PET-OMAD-S (machine-learned potential) run on AuIr2Zn3 (P4/mmm, #123) finished: conventional cell volume (Z = 1) = 83.65 Å³
r2SCAN run on HfSbTi2 (I-4, #82) finished: conventional cell volume = 634.2 Å³, number of formula units Z = 8